- BaCa2P2 (#164): LAK cell volume V (5 atoms) 156.3 Å³
- Cs2MgSnS4 (C2): r²SCAN+rVV10 volume of the conventional unit cell (Z = 2) 522.9 Å³
- ordered Si0.75Ge0.25O2 (#81): DFT-r2SCAN unit cell volume 181.2 Å³, number of atoms in the cell 12
- In2AlP2As (#44): DFT (LDA) unit cell volume (12 atoms) 287.1 Å³
- La3LuO6 (#8): DFT-r2SCAN cell volume 311.4 Å³, number of formula units Z 2
- zincblende boron arsenide: PET-OMat-S+D3(BJ) (machine-learned potential) unit cell volume 108.7 Å³, number of formula units Z 4, volume per atom 13.59 Å³
- Tl2PbScIn3S8 (#12): DFT-r2SCAN cell volume 736.2 Å³, number of atoms in the cell 30, volume per atom 24.54 Å³
- Cs2BaW2O8 (R-3m): DFT-r2SCAN unit-cell volume (hexagonal axes, 39 atoms) 778.4 Å³
- PbSnF6 (#148): DFT-r2SCAN volume of the conventional unit cell (hexagonal axes, Z = 3) 415.4 Å³, volume per atom 17.31 Å³
- Tl2Te (P-3m1): HSE06+D3 unit cell volume (3 atoms) 99.63 Å³
- Cd5HgS3Se3 (#8): DFT-r2SCAN volume of the conventional unit cell 654.6 Å³, number of atoms in the cell 24, volume per atom 27.27 Å³
- CuHg3 (#221): DFT (LDA) volume of the unit cell 73.17 Å³, number of formula units Z 1
- Li2GaMoO4 (Cc): r²SCAN+U cell volume V (Z = 4) 305.9 Å³
- TiV2O7 (C2/m): DFT-r2SCAN unit cell volume (60 atoms) 717.0 Å³
- CuSe2NbO7 (#63): vdW-DF-cx cell volume 575.0 Å³, number of formula units Z 4
- BaSrTe4 (P4/nbm): r²SCAN+rVV10 volume of the unit cell 437.8 Å³, number of atoms in the cell 12